DFT-r2SCAN predicts that SrCaCuGeSi2 (space group #69) has a main component Vzz of the EFG tensor at Ge of 5.68 ×10²¹ V/m², an EFG asymmetry parameter η at the Ge site of 0.49, an unsigned quadrupole coupling constant (QCC) of Ge of 26.9 MHz, a highest NQR transition frequency for Ge of 4.40 MHz, a main component Vzz of the EFG tensor at Si of -2.41 ×10²¹ V/m² and an EFG asymmetry parameter η at the Si site of 0.64.
DFT-r2SCAN predicts that Li4NH (space group #88) has a main component Vzz of the EFG tensor at Li of -0.42 ×10²¹ V/m², an EFG asymmetry parameter η at the Li site of 0.84, an unsigned quadrupole coupling constant (QCC) of Li of 0.410 MHz, a highest NQR transition frequency for Li of 0.228 MHz, a main component Vzz of the EFG tensor at N of -0.98 ×10²¹ V/m² and an EFG asymmetry parameter η at the N site of 0.00.
r2SCAN+rVV10 predicts that MoTeS (space group #186) has a main component Vzz of the EFG tensor at Mo of -6.03 ×10²¹ V/m², an EFG asymmetry parameter η at the Mo site of 0.00, an unsigned quadrupole coupling constant (QCC) of Mo of 3.21 MHz, a highest NQR transition frequency for Mo of 0.962 MHz, a main component Vzz of the EFG tensor at Te of -22.4 ×10²¹ V/m² and an EFG asymmetry parameter η at the Te site of 0.00.
DFT-r2SCAN predicts that NaTl(SO4)2 (space group #12) has a main component Vzz of the EFG tensor at S of -2.94 ×10²¹ V/m², an EFG asymmetry parameter η at the S site of 0.14, an unsigned quadrupole coupling constant (QCC) of S of 4.94 MHz and a highest NQR transition frequency for S of 2.48 MHz.
r2SCAN+U gives Tl2CuCl3F (space group #71) a main component Vzz of the EFG tensor at Tl of -2.79 ×10²¹ V/m², an EFG asymmetry parameter η at the Tl site of 0.25, a main component Vzz of the EFG tensor at Cu of -20.3 ×10²¹ V/m², an EFG asymmetry parameter η at the Cu site of 0.50, an unsigned quadrupole coupling constant (QCC) of Cu of 108 MHz and a highest NQR transition frequency for Cu of 56.1 MHz.
DFT-r2SCAN gives SrNi2Zn2 (space group Fddd) a main component Vzz of the EFG tensor at Sr of -5.22 ×10²¹ V/m², an EFG asymmetry parameter η at the Sr site of 0.90, an unsigned quadrupole coupling constant (QCC) of Sr of 38.5 MHz, a highest NQR transition frequency for Sr of 5.97 MHz, a main component Vzz of the EFG tensor at Ni of 2.72 ×10²¹ V/m² and an EFG asymmetry parameter η at the Ni site of 0.68.
r2SCAN+rVV10 predicts that Bi2MnS4 (space group Fd-3m) has a main component Vzz of the EFG tensor at Bi of -4.39 ×10²¹ V/m², an EFG asymmetry parameter η at the Bi site of 0.00, an unsigned quadrupole coupling constant (QCC) of Bi of 44.8 MHz, a highest NQR transition frequency for Bi of 7.47 MHz, a main component Vzz of the EFG tensor at Mn of 0.00 ×10²¹ V/m² and a main component Vzz of the EFG tensor at S of 2.93 ×10²¹ V/m².
DFT-r2SCAN predicts that NiPt2Cu5 (space group #55) has a main component Vzz of the EFG tensor at Ni of -3.72 ×10²¹ V/m², an EFG asymmetry parameter η at the Ni site of 0.34, an unsigned quadrupole coupling constant (QCC) of Ni of 14.6 MHz and a highest NQR transition frequency for Ni of 7.43 MHz.
DFT-r2SCAN predicts that V2RuIr (space group #63) has a main component Vzz of the EFG tensor at V of -0.79 ×10²¹ V/m², an EFG asymmetry parameter η at the V site of 0.32, an unsigned quadrupole coupling constant (QCC) of V of 0.993 MHz, a highest NQR transition frequency for V of 0.211 MHz and an EFG asymmetry parameter η at the Ru site of 0.90.
DFT-r2SCAN predicts that Tl2Zn2Si8O19 (space group #5) has a main component Vzz of the EFG tensor at Tl of -4.66 ×10²¹ V/m², an EFG asymmetry parameter η at the Tl site of 0.48, a main component Vzz of the EFG tensor at Zn of -5.23 ×10²¹ V/m², an EFG asymmetry parameter η at the Zn site of 0.63, an unsigned quadrupole coupling constant (QCC) of Zn of 15.4 MHz and a highest NQR transition frequency for Zn of 4.35 MHz.
DFT-r2SCAN predicts that CaIrAl2 (space group #62) has a main component Vzz of the EFG tensor at Ca of 3.62 ×10²¹ V/m², an EFG asymmetry parameter η at the Ca site of 0.89, an unsigned quadrupole coupling constant (QCC) of Ca of 3.57 MHz, a highest NQR transition frequency for Ca of 0.700 MHz, a main component Vzz of the EFG tensor at Al of 4.54 ×10²¹ V/m² and an EFG asymmetry parameter η at the Al site of 0.63.
DFT-r2SCAN gives Cu4ZnGe (space group Cmcm) a main component Vzz of the EFG tensor at Zn of -5.28 ×10²¹ V/m², an EFG asymmetry parameter η at the Zn site of 0.82, an unsigned quadrupole coupling constant (QCC) of Zn of 15.6 MHz, a highest NQR transition frequency for Zn of 4.24 MHz, a main component Vzz of the EFG tensor at Ge of 6.28 ×10²¹ V/m² and an EFG asymmetry parameter η at the Ge site of 0.58.
DFT-r2SCAN predicts that LiRhGeO4 (space group #74) has a main component Vzz of the EFG tensor at Ge of -5.73 ×10²¹ V/m², an EFG asymmetry parameter η at the Ge site of 0.56, an unsigned quadrupole coupling constant (QCC) of Ge of 27.2 MHz and a highest NQR transition frequency for Ge of 4.41 MHz.
r2SCAN+rVV10 predicts that SrLaSe2 (space group #123) has a main component Vzz of the EFG tensor at Sr of 0.51 ×10²¹ V/m², an EFG asymmetry parameter η at the Sr site of 0.00, an unsigned quadrupole coupling constant (QCC) of Sr of 3.78 MHz, a highest NQR transition frequency for Sr of 0.631 MHz, a main component Vzz of the EFG tensor at La of 1.15 ×10²¹ V/m² and an EFG asymmetry parameter η at the La site of 0.00.
DFT-r2SCAN gives Ta4GaAlB2 (space group P-6m2) a main component Vzz of the EFG tensor at Ga of -13.5 ×10²¹ V/m², an EFG asymmetry parameter η at the Ga site of 0.00, an unsigned quadrupole coupling constant (QCC) of Ga of 55.7 MHz, a highest NQR transition frequency for Ga of 27.8 MHz, a main component Vzz of the EFG tensor at Al of -4.21 ×10²¹ V/m² and an EFG asymmetry parameter η at the Al site of 0.00.
r2SCAN+U predicts that KTl2PuF6 (space group #2) has a main component Vzz of the EFG tensor at K of -1.41 ×10²¹ V/m², an EFG asymmetry parameter η at the K site of 0.81, an unsigned quadrupole coupling constant (QCC) of K of 2.06 MHz, a highest NQR transition frequency for K of 1.14 MHz, a main component Vzz of the EFG tensor at Tl of 4.55 ×10²¹ V/m² and an EFG asymmetry parameter η at the Tl site of 0.81.
r2SCAN+U predicts that columbite NiNb2O6 has a main component Vzz of the EFG tensor at Ni of -1.15 ×10²¹ V/m², an EFG asymmetry parameter η at the Ni site of 0.15, an unsigned quadrupole coupling constant (QCC) of Ni of 4.49 MHz, a highest NQR transition frequency for Ni of 2.25 MHz, a main component Vzz of the EFG tensor at Nb of 7.87 ×10²¹ V/m² and an EFG asymmetry parameter η at the Nb site of 0.27.
r2SCAN+rVV10 predicts that Au2HfBr6 (space group #15) has a main component Vzz of the EFG tensor at Hf of -6.89 ×10²¹ V/m², an unsigned quadrupole coupling constant (QCC) of Hf of 561 MHz and a highest NQR transition frequency for Hf of 120 MHz.
DFT-r2SCAN predicts that YHf2N3 (space group #71) has a main component Vzz of the EFG tensor at Y of -6.07 ×10²¹ V/m², an EFG asymmetry parameter η at the Y site of 0.54, a main component Vzz of the EFG tensor at Hf of 10.4 ×10²¹ V/m², an EFG asymmetry parameter η at the Hf site of 0.14, an unsigned quadrupole coupling constant (QCC) of Hf of 850 MHz and a highest NQR transition frequency for Hf of 182 MHz.
DFT-r2SCAN gives LaGa2Sn (space group #123) a main component Vzz of the EFG tensor at La of -3.50 ×10²¹ V/m², an EFG asymmetry parameter η at the La site of 0.00, an unsigned quadrupole coupling constant (QCC) of La of 17.4 MHz, a highest NQR transition frequency for La of 3.73 MHz, a main component Vzz of the EFG tensor at Ga of 6.23 ×10²¹ V/m² and an EFG asymmetry parameter η at the Ga site of 0.27.
r2SCAN+rVV10 predicts that K2Na3InCl6 (space group C2/m) has a main component Vzz of the EFG tensor at K of -1.27 ×10²¹ V/m², an EFG asymmetry parameter η at the K site of 0.00, an unsigned quadrupole coupling constant (QCC) of K of 1.85 MHz, a highest NQR transition frequency for K of 0.924 MHz, a main component Vzz of the EFG tensor at In of -1.86 ×10²¹ V/m² and an EFG asymmetry parameter η at the In site of 0.37.
DFT-r2SCAN gives KCaCuF6 (space group #74) a main component Vzz of the EFG tensor at K of 1.23 ×10²¹ V/m², an EFG asymmetry parameter η at the K site of 0.13, an unsigned quadrupole coupling constant (QCC) of K of 1.79 MHz, a highest NQR transition frequency for K of 0.899 MHz, a main component Vzz of the EFG tensor at Ca of 4.40 ×10²¹ V/m² and an EFG asymmetry parameter η at the Ca site of 0.98.
DFT-r2SCAN predicts that Li4PtTiO6 (space group #5) has a main component Vzz of the EFG tensor at Ti of -0.42 ×10²¹ V/m², an EFG asymmetry parameter η at the Ti site of 0.09, an unsigned quadrupole coupling constant (QCC) of Ti of 2.48 MHz and a highest NQR transition frequency for Ti of 0.532 MHz.
DFT-r2SCAN gives MnPd14Ga (space group #123) a main component Vzz of the EFG tensor at Mn of -0.39 ×10²¹ V/m², an EFG asymmetry parameter η at the Mn site of 0.00, an unsigned quadrupole coupling constant (QCC) of Mn of 3.13 MHz, a highest NQR transition frequency for Mn of 0.939 MHz, a main component Vzz of the EFG tensor at Ga of -1.09 ×10²¹ V/m² and an EFG asymmetry parameter η at the Ga site of 0.00.